Calculated properties

We ran DFT (r2SCAN) on thorium cobalt boride (Th₂CoB₁₀) (No. 55) and found that its compression modulus is 218 GPa.
We ran DFT (r2SCAN) on Ru2TaGe (I4/mmm) and found that its Ta quadrupolar coupling constant CQ (absolute value) is 36.2 MHz, its frequency of the uppermost Ta NQR line is 7.75 MHz, its principal EFG component Vzz at the Ge site is -0.16 ×10²¹ V/m², its ηQ(Ge) is 0.00, its Ge quadrupolar coupling constant CQ (absolute value) is 0.761 MHz and its frequency of the uppermost Ge NQR line is 0.127 MHz.
We ran DFT (r2SCAN) on Ag3Se2 (Fdd2) and found that its average volume per atom is 22 A^3/atom.
When vanadium iron boride (V₂FeB₂) (No. 71) is calculated with DFT (r2SCAN), the principal EFG component Vzz at the V site is 1.34 ×10²¹ V/m², the ηQ(V) is 0.43, the V quadrupolar coupling constant CQ (absolute value) is 1.68 MHz, the frequency of the uppermost V NQR line is 0.354 MHz, the principal EFG component Vzz at the Fe site is 2.54 ×10²¹ V/m² and the ηQ(Fe) is 0.46.
When F₅ORb₂TlZr (No. 107) is calculated with DFT (r2SCAN), the energy above the hull (EAH) is 74 meV atom⁻¹, the cohesive energy is 4.75 eV/atom, the theoretical density is 4.67 g/cm³ and the formation enthalpy with spin-orbit coupling is -3.079 eV/atom.
When barium indium osmium oxide (BaInOsO₆) (No. 149) is calculated with DFT (r2SCAN), the mean Bader charge on barium atoms is 1.71 e, the mean Bader charge on indium atoms is 1.98 e, the mean Bader charge on osmium atoms is 2.77 e and the mean Bader charge on oxygen atoms is -1.08 e.
When intermetallic Sc₂Co₃Rh (No. 194) is calculated with DFT (r2SCAN), the compression modulus is 147 GPa.
When Mg_{Cu} in rhombohedral copper scandium oxide is calculated with hybrid DFT (HSE06), the ε(+1/0) − Ev is 2.59 eV, the donor ionization energy (+1/0) is 1.01 eV, the acceptor ionization energy (0/-1) is 3.01 eV and the Ec − ε(0/-1) is 0.59 eV.
When intermetallic Sc₄Ni₃Zn (No. 123) is calculated with DFT (r2SCAN), the electronic density of states at the Fermi level N(EF) is 0.69 per eV per atom.
When thallium indium protactinium selenide (TlIn₂PaSe₄) (No. 10) is calculated with r²SCAN+rVV10, the closest Pa–Se contact distance is 2.82 Å, the closest In–Se contact distance is 2.93 Å and the closest Tl–Se contact distance is 3.22 Å.
When cadmium zinc telluride (CdZn₂Te₃) (No. 9) is calculated with r²SCAN+rVV10 and r²SCAN, the highest longitudinal piezoelectric constant e is 0.01 C m⁻², the maximum longitudinal piezoelectric coefficient d33* is 0.2 pC/N, the maximum shear piezoelectric charge constant is 0.5 pC/N, the magnitude of the hydrostatic piezoelectric strain constant is 0.1 pC/N, the largest longitudinal piezoelectric voltage constant is 2.6 mV m/N and the highest electromechanical coupling constant K² (thickness mode) is 0.0 %.
We ran r²SCAN+rVV10 with HSE06 band edges on C on N's site in hexagonal antiperovskite Ba3SbN (P63/mmc) and found that its no. of unpaired electrons for defect charge +2 is 1, its no. of unpaired electrons for defect charge +1 is 0.00, its no. of unpaired electrons for defect charge 0 is 1 and its no. of unpaired electrons for defect charge -1 is 0.00.
When ordered CdTe₀.₈Se₀.₂ (No. 156) is calculated with HSE06 + spin-orbit coupling, the σa/τ (undoped, 600 K) is 0.00043 ×10¹⁸ per Ω m s and the σa/τ (undoped, 900 K) is 0.014 ×10¹⁸ per Ω m s.
When ordered Ga₀.₂Al₀.₈P (No. 160) is calculated with PET-OMAD-S+D3(BJ) (machine-learned potential), the Hill-averaged shear modulus GH is 43.11 GPa, the VRH-averaged elastic modulus E is 111.0 GPa, the C11 is 154.0 GPa, the C12 is 58.47 GPa, the C13 is 48.92 GPa and the C33 is 162.8 GPa.
When francium sodium thulium chloride (Fr₂NaTmCl₆) (No. 225) is calculated with r²SCAN+rVV10 (remark: 4f levels left out), the energy above the hull (EAH) is 0.0 meV atom⁻¹, the theoretical density is 4.70 g/cm³ and the formation enthalpy with spin-orbit coupling is -2.526 eV/atom.
We ran r²SCAN+rVV10 on amorphous Sn₀.₃₈In₀.₃₅Si₀.₂₇O₁.₈₂ (remark: a learned potential made the glass) and found that its mass per unit volume is 5.57 g/cm³.
When intermetallic Sc₆PdAl₅ (No. 65) is calculated with DFT (r2SCAN), the average Bader volume of Sc is 12.3 Å3, the average Bader volume of Pd is 27.1 Å3 and the average Bader volume of Al is 25.7 Å3.
We ran r²SCAN+rVV10 and r²SCAN on thorium tritelluride (ThTe₃) (No. 11) and found that its vibrational frequency with the highest IR intensity is 120 1/cm, its absolute infrared intensity of the most intense band is 203 km/mol, its total infrared intensity is 385 km/mol and its max. polar LO freq. is 190 1/cm.
We ran r²SCAN with HSE06 band edges on Ge_{P} in strontium phosphide (SrP₂) (No. 14) (4e site, x = 0.43, y = 0.6, z = 0.28, in the growth limit that most favours the defect) and found that its midgap formation energy is 1.00 eV.
When CsCl-type CaTl (No. 221) is calculated with DFT (r2SCAN), the N_3d(EF) of Ca in states/(eV·Ca atom) is 0.30, the N_6s(EF) of Tl in states/(eV·Tl atom) is 0.044 and the N_6p(EF) of Tl in states/(eV·Tl atom) is 0.51.
When La4NiO8 (Cmmm) is calculated with r²SCAN+U + spin-orbit coupling (remark: The undoped crystal's own electrons and holes change the coefficient by 10 μV/K or more up to 10¹⁹ per cm³ at 900 K, and the second set's often at heavier doping and lower temperature too. Those values hang on the gap, and on giving electrons and holes the same relaxation time. HSE06 gives these bands a gap of 2.18 eV), the intrinsic conductivity per unit relaxation time (σ/τ) at T = 600 K is 0.00024 ×10¹⁸ per Ω m s and the intrinsic conductivity per unit relaxation time (σ/τ) at T = 900 K is 0.012 ×10¹⁸ per Ω m s.
We ran hybrid DFT (HSE06) on potassium chromium selenide (K₂CrSe₃) (No. 15) and found that its calculated min. direct gap is 0.46 eV.
When BaCuAg (I-4m2) is calculated with DFT (r2SCAN), the ħω_p is 3.49 eV, the r.m.s. Fermi speed is 5.09 ×10⁵ m/s, the ρ·λ is 22.8 ×10⁻¹⁶ Ω m², the ħω_p,min is 3.07 eV, the maximum plasma frequency is 4.20 eV and the ρ × λ (best axis) is 15.7 ×10⁻¹⁶ Ω m².
We ran rev-vdW-DF2 on cobalt nickel chloride (CoNiCl₆) (No. 162) (ε = +3% along [0001], all other strain components zero) and found that its average nearest-neighbor distance ⟨dNN⟩ is 2.252 Å, its minimum first-shell coordination distance d_min of Co is 2.244 Å and its longest Co bond length in the first coordination shell is 2.244 Å.
When intermetallic Ca₃InGa (No. 63) is calculated with DFT (r2SCAN), the real part of the dielectric function at 633 nm is -10 and the imaginary permittivity ε″ at 633 nm is 8.9.
We ran r²SCAN+U on chromium oxide (Cr₃O₈) (No. 58) and found that its slope of Eg versus pressure is -13.1 meV/GPa, its calculated change in band gap per unit volumetric strain is 0.32 eV, its calculated direct band gap deformation potential ∂Eg,dir/∂ln V is 0.79 eV, its d ln M/d ln V is -0.08 and its bulk modulus −V(∂P/∂V) is 24.5 GPa.
We ran DFT-PBEsol on Pt4GaGe (P4/mmm) and found that its density of electronic states g(E) within roughly 0.2 eV on either side of the Fermi level is 0.164 states/eV per atom, its Hill-averaged shear modulus GH is 68.52 GPa, its VRH-averaged elastic modulus E is 184.9 GPa, its C11 is 290.7 GPa, its C12 is 174.4 GPa and its C13 is 147.5 GPa.
We ran r²SCAN+U on neutral V_{Mg} in strontium magnesium nickel fluoride (SrMgNiF₆) (No. 163) (Mg-rich) and found that its change in net magnetic moment is -2 μB.
We ran DFT (r2SCAN) on magnesium cobalt rhodium nitride (MgCoRh₂N) (No. 123) and found that its principal EFG component Vzz at the Mg site is -0.61 ×10²¹ V/m², its ηQ(Mg) is 0.23, its Mg quadrupolar coupling constant CQ (absolute value) is 2.92 MHz, its frequency of the uppermost Mg NQR line is 0.867 MHz, its principal EFG component Vzz at the Co site is 3.97 ×10²¹ V/m² and its ηQ(Co) is 0.41.
We ran DFT (r2SCAN) on intermetallic BaCaMg₂Rh (No. 123) and found that its ħω_p is 3.50 eV, its r.m.s. Fermi speed is 4.98 ×10⁵ m/s, its ρ·λ is 20.9 ×10⁻¹⁶ Ω m², its ħω_p,min is 3.48 eV, its maximum plasma frequency is 3.54 eV and its ρ × λ (best axis) is 19.3 ×10⁻¹⁶ Ω m².
When hole-type charge carriers in Bi₂S₃Sb₂ (No. 166) is calculated with HSE06 + spin-orbit coupling, the Seebeck coefficient at 900 K and a carrier concentration of 1e+18 cm⁻³ is -32 μV/K, the Seebeck coefficient at 900 K and a carrier concentration of 1e+19 cm⁻³ is 2 μV/K, the Seebeck coefficient at 900 K and a carrier concentration of 1e+20 cm⁻³ is 161 μV/K and the Seebeck coefficient at 900 K and a carrier concentration of 1e+21 cm⁻³ is 64 μV/K.
When the Mo(110)/tetragonal ZrO₂(100) interface is calculated with r²SCAN+rVV10 with HSE06 band edges (remark: this method failed a lab check: a barrier's change between two metals on one substrate), the n-type SBH is 1.39 eV and the p-type SBH is 4.31 eV.